We ran r²SCAN+rVV10 on HgBiAs (Cmcm, no. 63) and found that its width of the hyperbolic region is 0.43 eV and its mean imaginary part of the interband dielectric function from 800 to 2500 nm is 84.
When BaHfAs2O8 (P-3m1) (on the lattice of BaHfV2O8) is calculated with DFT-r2SCAN, the second-order elastic constant C33 is 86.83 GPa, the second-order elastic constant C44 is 37.12 GPa, the isotropic Poisson ratio (VRH) is 0.246, the polycrystalline longitudinal sound velocity is 4.850 km/s, the S-wave velocity of the polycrystalline material is 2.814 km/s and the Debye temperature ΘD from the average sound velocity is 364.9 K.
We ran DFT-r2SCAN on ZrTiC (Imma, no. 74) (spin-orbit: if heavy) and found that its 300 K resistivity of 8-nm-wide square nanowires from r2SCAN, corrected for spin-orbit interaction where applicable is 58.9 μΩ·cm.
When SnS2O8 (C2/m, no. 12) is calculated with DD-RSH-CAM, the theoretical bandgap energy is 7.45 eV.
We ran r²SCAN+rVV10 on UIClF (R3m, no. 160) and found that its formation energy relative to the convex hull is 10 meV atom⁻¹, its E_coh per atom is 4.95 eV/atom, its D_calc is 6.46 g/cm^3 and its SOC-corrected formation energy is -2.485 eV/atom.
We ran r²SCAN+rVV10 on Ag2ZnSnTe3S (Cm, no. 8) (300 K) and found that its lattice heat conductivity is 0.98 W/m-K, its κ_lat without phonon-isotope scattering is 0.99 W/m-K, its κph with boundary scattering for 100 nm grains is 0.72 W/m-K, its lattice heat diffusivity is 0.72 mm²/s, its heat capacity at constant volume (Cv) is 1.37 MJ/(m³ K) and its heat-capacity-weighted phonon–phonon linewidth in per cent of frequency is 5.0.
We ran DFT-r2SCAN on Ca7CuPt2O12 (C2) and found that its EFG tensor eigenvalue Vzz for Cu is -7.00 ×10²¹ V/m², its copper electric field gradient (EFG) asymmetry parameter is 0.29, its magnitude of CQ(Cu) is 37.2 MHz and its frequency of the uppermost Cu NQR line is 18.9 MHz.
When a (10-10)-oriented surface of Be6Al2O9 (P-31m, no. 162) is calculated with DFT-r2SCAN, the surface energy γ is 1.52 J/m^2.